Simulation summary

When holes in triclinic ZrTiO4 (zirconium titanate) [P1] is calculated with HSE06 with spin–orbit coupling, the maximum S²σ/τ at 300 K is 6.0 ×10¹⁰ W/(m K² s), the maximum S²σ/τ at 600 K is 15 ×10¹⁰ W/(m K² s) and the maximum S²σ/τ at 900 K is 21 ×10¹⁰ W/(m K² s).
When electrons in Li3CuO3 [P42/mnm] is calculated with HSE06 with spin–orbit coupling, the maximum S²σ/τ at 300 K is 12 ×10¹⁰ W/(m K² s), the maximum S²σ/τ at 600 K is 21 ×10¹⁰ W/(m K² s) and the maximum S²σ/τ at 900 K is 22 ×10¹⁰ W/(m K² s).
We ran r²SCAN with spin–orbit coupling on holes in tetragonal Zn5TeSe4 [I-4m2] and found that its peak relaxation-time-normalized power factor at 300 K with S at least 100 μV K⁻¹ in absolute value is 4.8 ×10¹⁰ W/(m K² s).
When electrons in the conduction band of double perovskite Ba2ScTaO6 is calculated with HSE06 with spin–orbit coupling, the peak relaxation-time-normalized power factor at 300 K with S at least 100 μV K⁻¹ in absolute value is 13 ×10¹⁰ W/(m K² s).